Calculated properties

GaCo2Ge2 (space group P-3m1)
functional: PBEsol+DMFT
calculated energy band gap: 0.00 eV